Within r2SCAN+rVV10, LaGeBi (Cmcm) is found to have a magnetic moment of 0.00 μB per formula unit.
tetragonal Al4W2Sc (I4/mmm) was studied in PBEsol, where its net magnetic moment per f.u. equals 0.00 Bohr magnetons.
ZnInAsSe (Pmn21) was studied in r²SCAN, where its net moment per formula unit equals 0.00 μB.
Within PBE, CePb2TaO6 (R3) (remark: another spin order may be lower) is found to have a magnetic moment per formula unit of 1.0 μB.